Calculated properties

Calculations on F on O's site in InSbO4 [P21/c] (site 4e at 0.17 0.17 0.37) with r2SCAN with HSE06 band edges yield a (1+/0) level relative to the valence band maximum of 2.71 eV and a donor ionization energy (1+/0) of 0.02 eV.
Calculations on substitutional gallium on the hafnium site (Ga_Hf) in ordered Hf0.5Zr0.5O2 [Pc] (atomically ordered alloy) with hybrid DFT (HSE06) (remark: some electrons of Ga_Hf(-3) may be the host's own; the host may rearrange around Ga_Hf(-3)) yield a (1-/3-) level relative to the valence band maximum of 5.30 eV and a (1-/3-) level's depth below the conduction band minimum of 0.28 eV.
With PBE0, we obtain for interstitial hydrogen (H_i) in disilicon dinitride oxide [Cmc21] a (1+/1-) level relative to the valence band maximum of 4.21 eV.
With hybrid DFT (HSE06), we obtain for Ge on As's site in As2SO6 [P21212] (remark: further charges may be stable) a (1+/1-) level relative to the valence band maximum of 1.87 eV and a (1+/1-) level's depth below the conduction band minimum of 3.92 eV.